Simulation summary

Within HSE, tetragonal NaAlGeSe₄ [I4̄] is found to have a volume of the unit cell (Z = 2) of 384.3 Å³.

Within LDA, rhombohedral ZnCdC₂O₆ [R3̄] is found to have a volume of the unit cell (hexagonal axes) of 301.1 Å³, a number of atoms in the cell of 30 and a volume per atom of 10.04 Å³.

Within rVV10, monoclinic SnGe₂Se₆ [C2/m] is found to have a volume of the unit cell (Z = 2) of 446.0 Å³.

Within rev-vdW-DF2, orthorhombic LiPbO(OH) [Pmn2₁] is found to have a volume of the unit cell of 122.6 Å³ and a number of formula units Z of 2.

Within MACE-MPA-0 (machine-learned potential), wurtzite beryllium selenide [P6₃mc] is found to have a volume of the unit cell of 71.62 Å³ and a number of atoms in the cell of 4.

tetragonal Cd₂Sn₂SeS₃ [I4/mmm] was studied in r²SCAN, where its volume of the unit cell (16 atoms) equals 367.9 Å³.

orthorhombic SrZrSi₂O₇ [Cmcm] was studied in r²SCAN, where its volume of the unit cell equals 575.1 Å³ and its number of atoms in the cell equals 44.

Within r²SCAN, 4H-carborundum is found to have a volume of the unit cell (8 atoms) of 82.65 Å³.

Within BEEF-vdW, Ca5Mg [C2/m] is found to have a volume of the unit cell of 472.9 Å³, a number of formula units Z of 2 and a volume per atom of 39.41 Å³.

cubic rubidium germanium triiodide was studied in LDA, where its volume of the unit cell equals 191.1 Å³ and its number of atoms in the cell equals 5.

trigonal ordered In₀.₅Ga₀.₅As [P3m1] was studied in GGA-PBE, where its volume of the unit cell equals 320.3 Å³ and its number of atoms in the cell equals 12.

Within MACE-MPA-0 (machine-learned potential), Rh3Pd [Imm2] is found to have a volume of the unit cell of 115.1 Å³ and a number of formula units Z of 2.